The 121Sb Mössbauer spectrum of Sr4TlSb3O (I4/mcm) was studied in r2SCAN+rVV10, where its site-averaged isomer shift δIS (rel. to InSb) equals 0.26 mm/s.